Calculated properties

When SbS2 [#12] is calculated with HSE06, on the structure from r2SCAN+rVV10, of the electrons alone, at long wavelengths, the Δn (HSE06) is 0.904 and the refractive index from the HSE06 hybrid functional is 3.160.
We ran r2SCAN+rVV10 on NaAm5Se8 [I-4] and found that its formation energy per atom is -1.80 eV/atom.
We ran DFT-r2SCAN on Al3Sc2Y3O12 [#230] (for T = 300 K) and found that its frequency at 50% cumulative lattice thermal conductivity is 60 cm-1 and its frequency at 90% cumulative lattice thermal conductivity is 180 cm-1.
We ran DFT-r2SCAN on the Th2Ge (110) surface [#140] (top layer Th, then 2 Ge and, on the other side, top layer 2 Th, then Th) and found that its mean surface excess energy per unit area is 1.45 J/m^2 and its average of the principal surface stresses (mean of both faces, tension positive) is 1.7 N/m.
When Zr3N2 [#62] is calculated with DFT-r2SCAN, the spectral bandwidth of optical hyperbolicity is 0.00 eV, the C*_ab is 1, the lightness L* is 79, the CIELAB red–green component is -1, the b* component in CIE L*a*b* color space is 0.0 and the minimum principal-axis plasma energy ħω_p,min is 1.99 eV.
When CuAu-ordered InCuTe2 [#115] is calculated with r2SCAN+rVV10, the electron effective mass is 0.12 m_e. As measured, InCuTe2 (I-42d) has an electron mass of 0.155 m_e (density-of-states, donor degeneracy factor 1/2 assumed, carrier concentration vs temperature).
When positive charge carriers (holes) in SnSr2S3 [#71] is calculated with r2SCAN + spin-orbit coupling, the peak τ-scaled power factor σS²/τ at 300 K is 42 ×10¹⁰ W/(m K² s), the peak τ-scaled power factor σS²/τ at 600 K is 73 ×10¹⁰ W/(m K² s) and the peak τ-scaled power factor σS²/τ at 900 K is 86 ×10¹⁰ W/(m K² s).
When WNb3Zr2 [#166] is calculated with DFT-r2SCAN, the imaginary part of the interband dielectric function at 0.5 eV is 85, the imaginary part of the interband dielectric function at 0.75 eV is 51, the imaginary part of the interband dielectric function at 1 eV is 36, the imaginary part of the interband dielectric function at 1.25 eV is 33, the imaginary part of the interband dielectric function at 1.5 eV is 30 and the imaginary part of the interband dielectric function at 2 eV is 34.
When NbK2F6 [#136] is calculated with DFT-r2SCAN, the formation energy per atom is -3.24 eV/atom.
When HoCo6Ge6 [P6/mmm] is calculated with DFT-r2SCAN, the Ho 5d orbital occupancy per atom is 2.6, the normalized first moment of the occupied Ho 5d projected density of states about E_F is -3.97 eV, the Co 3d orbital occupancy per atom is 8.0, the normalized first moment of the occupied Co 3d projected density of states about E_F is -1.94 eV, the Ge 4s orbital occupancy per atom is 1.4 and the normalized first moment of the occupied Ge 4s projected density of states about E_F is -9.34 eV.
We ran DFT-r2SCAN on Fe4ZrB2 [#136] and found that its reflectivity at 450 nm is 51 %, its reflectivity at 550 nm is 55 %, its reflectivity at 633 nm is 58 % and its reflectivity at 650 nm is 58 %.
When VAuO3 [#63] is calculated with DFT-r2SCAN, the modulus of elasticity in shear is 11 GPa and the elastic modulus (E) is 30 GPa.
We ran DFT-r2SCAN on Sc2Si [P4/nmm] (remark: metallic, and in good metals electrons carry most of the heat) and found that its κ_e (Wiedemann–Franz, 300 K) is 12 W/m·K, its B/G is 1.43, its speed of longitudinal sound waves is 7.15 km/s, its shear-wave speed c_s is 4.30 km/s, its mean acoustic wave velocity is 4.76 km/s, its T_Debye is 519 K and its κ_min is 1.2 W/m·K.
When RuOsCaO6 [#149] (using the SrOsRuO6 cell parameters) is calculated with DFT-r2SCAN (remark: doubtful), the magnetization M is 0.00 μB/atom.
When AgBS2 [C2/c] is calculated with r2SCAN+rVV10, the elastic stiffness constant C44 is 8.1 GPa, the elastic stiffness constant C55 is 44.8 GPa, the elastic stiffness constant C66 is 18.9 GPa, the elastic stiffness constant C15 is 7.0 GPa, the elastic stiffness constant C25 is -4.0 GPa and the elastic stiffness constant C35 is -29.0 GPa.
When In4CdSb4Se [#160] is calculated with r2SCAN + spin-orbit coupling (remark: The undoped crystal's own electrons and holes change the coefficient by 10 μV/K or more up to 10¹⁸ per cm³ at 300 K, up to 10¹⁹ at 600 K and up to 10²⁰ at 900 K, and the second set's often at heavier doping and lower temperature too. Those values, of which some even have their sign reversed, hang on the gap, and on giving electrons and holes the same relaxation time. r2SCAN can close a real gap. HSE06 gives these bands a gap of 0.09 eV), the intrinsic σ/τ at 300 K is 0.48 ×10¹⁸ per Ω m s, the intrinsic σ/τ at 600 K is 1.1 ×10¹⁸ per Ω m s and the intrinsic σ/τ at 900 K is 1.9 ×10¹⁸ per Ω m s.